At the DFT (r2SCAN) level, CaPd in Pnma shows an energy above hull of 0.0 meV/atom, a cohesive energy of 3.76 eV/atom, a states at Fermi level of 0.32 per eV per atom, an unenhanced Sommerfeld coefficient of 1.50 mJ/(mol K²) and a density of 5.25 g/cm³.